First-principles data

Si2 Ta1 in No. 70
functional: r2SCAN
magnetic moment per formula unit: 0.00 μB

Fe2 Ni3 Pt1 in No. 1
functional: PBEsol
remark: another spin order may be lower
magnetic moment: 7.67 μB per formula unit

C20 Cu1 Hf8 S16 Ti24 in No. 160
functional: r2SCAN
magnetic moment: 0.00 μB per formula unit

rhombohedral perovskite BiAlO3
functional: HSE06
net moment m per formula unit: 0.00 Bohr magnetons

Hf2 N3 Na1 in No. 139
functional: r2SCAN
magnetic moment per formula unit: 0.00 μB

Co1 Ge1 Zn1 in No. 216
functional: r2SCAN
magnetic moment per formula unit: 0.00 μB

Co3 F12 Mn1 Rb2 in No. 166
functional: r2SCAN
remark: another spin order may be lower
total spin moment: 5.99 μB per formula unit

Ag2 Cr1 O2 in No. 164
functional: r2SCAN+SOC
net magnetic moment: 2.76 μB/formula unit

Ba2 S6 Ti1 Zr1 in No. 186
functional: r2SCAN+rVV10
net magnetic moment: 0.00 μB per formula unit

K1 O2 Sm1 in No. 166
functional: r2SCAN
remark: 4f moments left out
total magnetic moment: 0.00 μB per formula unit

Bi1 F3 Fe2 in No. 5
functional: r2SCAN+U
total magnetic moment: 0.00 μB/formula unit

Fe1 Nb1 O6 Pb2 in No. 123
functional: PBEsol
remark: not the ground state
total spin moment: 4.15 μB/formula unit

infinite-layer SrFeO2
functional: PBEsol
remark: other calculations of this phase find no net moment
magnetic moment per formula unit: 3.18 μB

Br5 Ge6 H1 in No. 156
functional: vdW-DF-cx
magnetic moment: 0.00 μB per formula unit

Ca1 Hf2 Mg1 N4 in No. 166
functional: r2SCAN
total spin moment: 0.00 μB/formula unit

Ga2 Ti1 Zr2 in No. 127
functional: r2SCAN
magnetic moment: 0.00 μB/formula unit